[r2SCAN with HSE06 band edges] MgGeAs2 (I-42d), Sb on Ge's site, in the growth that favours it most: formation energy at the VBM for charge state +1 = 0.01 eV, formation energy at the VBM for charge state 0 = 1.24 eV, formation energy at the VBM for charge state -1 = 2.85 eV
[r2SCAN with HSE06 band edges] HgCu2SiTeS3 (Cm), Te monovacancy, in the growth that favours it most: formation energy at the VBM for charge state +2 = 0.85 eV, formation energy at the VBM for charge state 0 = 0.58 eV, formation energy at the VBM for charge state -1 = 1.66 eV, formation energy at the VBM for charge state -2 = 3.37 eV
[r2SCAN with HSE06 band edges] Rh2BaSi9 (C2/c), Si monovacancy, site 4e at 0 0.75 0.25, in the growth that favours it most: formation energy at the VBM for charge state 0 = 1.09 eV
[r2SCAN+rVV10 with HSE06 band edges] Sc2CF2 (P-3m1), Fe on the Sc site, in the growth that favours it most (remark: further charges may be stable): formation energy at the VBM for charge state +3 = 2.12 eV, formation energy at the VBM for charge state +2 = 1.57 eV, formation energy at the VBM for charge state +1 = 1.91 eV, formation energy at the VBM for charge state 0 = 2.43 eV, formation energy at the VBM for charge state -1 = 3.55 eV
[r2SCAN with HSE06 band edges] rutile SnO2, In on the Sn site, in the growth that favours it most (remark: further charges may be stable): formation energy at the VBM for charge state +1 = 2.57 eV, formation energy at the VBM for charge state 0 = 2.11 eV, formation energy at the VBM for charge state -1 = 2.96 eV
[r2SCAN with HSE06 band edges] Ag2HgGeS4 (I-42m), Ge vacancy, in the growth that favours it most (remark: further charges may be stable): formation energy at the VBM for charge state +4 = 1.35 eV, formation energy at the VBM for charge state +3 = 0.90 eV, formation energy at the VBM for charge state +2 = 0.52 eV, formation energy at the VBM for charge state 0 = 2.06 eV, formation energy at the VBM for charge state -1 = 3.13 eV, formation energy at the VBM for charge state -2 = 4.37 eV
[r2SCAN+rVV10 with HSE06 band edges] ordered In0.875Al0.125As (F-43m), Si on the Al site, in the growth that favours it most: formation energy at the VBM for charge state +1 = -0.13 eV, formation energy at the VBM for charge state 0 = 0.56 eV
[r2SCAN with HSE06 band edges] scheelite-type WBaO4 (I4_1/a), O monovacancy, in the growth that favours it most (remark: further charges may be stable): formation energy at the VBM for charge state +2 = -5.03 eV, formation energy at the VBM for charge state +1 = -1.53 eV, formation energy at the VBM for charge state 0 = 1.88 eV, formation energy at the VBM for charge state -1 = 7.67 eV